Calculated properties

PBEsol run on InAl₅SbAs₅ (space group P3m1) finished: volume of the unit cell (12 atoms) = 297.1 Å³